DFT results

With PET-OMat-S (machine-learned potential), we obtain for S2SeTeZn4 (No. 115) a unit cell volume of 371.9 Å³ and a number of formula units Z of 2.
Calculations on N2NbTi (No. 187) with PET-OMat-S (machine-learned potential) yield a unit cell volume of 41.96 Å³ and a number of atoms in the cell of 4.
With BEEF-vdW, we obtain for HgO3Zn2 (No. 12) a unit cell volume of 155.0 Å³ and a number of atoms in the cell of 12.
Calculations on AlSb (P63/mmc) with PBEsol+D3 yield a unit cell volume of 90.46 Å³, a number of atoms in the cell of 4 and a volume per atom of 22.61 Å³.
Calculations on AuPt (No. 221) with PBEsol yield a unit cell volume of 32.00 Å³ and a number of formula units Z of 1.
Calculations on Al6Cu5Zr3 (No. 59) with r2SCAN yield a unit cell volume (Z = 2) of 434.0 Å³ and a volume per atom of 15.50 Å³.
Calculations on V6Hg2N (P4/mmm) with PBEsol yield a unit cell volume of 119.0 Å³ and a number of atoms in the cell of 9.
With LDA, we obtain for B3BiO8Si (No. 14) a unit cell volume (52 atoms) of 498.2 Å³.
Calculations on ordered ZnSe0.5S0.5 (No. 115) with r2SCAN+rVV10 yield a unit cell volume (4 atoms) of 83.36 Å³.
Calculations on MnO4SnZn (No. 91) with r2SCAN+U yield a unit cell volume (Z = 4) of 339.4 Å³.
Calculations on CH7P7O4 (No. 7) with r2SCAN+D3(BJ) yield a unit cell volume of 546.5 Å³, a number of atoms in the cell of 38 and a volume per atom of 14.38 Å³.
With PET-OMAD-S (machine-learned potential), we obtain for Ga4Al3Sb2As5 (R3m) a unit cell volume (hexagonal axes, Z = 3) of 1027 Å³.